## BaCa3CdTe5 (Cm, No. 8)
DFT (PBEsol) results
mean distance between the cadmium site and the 6 closest atoms: 3.088 Å